Compound; Symmetry; Case; Functional; Remark; Highest Γ-point phonon frequency [1/cm]
Cd2SnGeP4; I-4; (100) biaxial strain, ε = +3.6%; HSE06 hybrid DFT; without LO-TO splitting; 356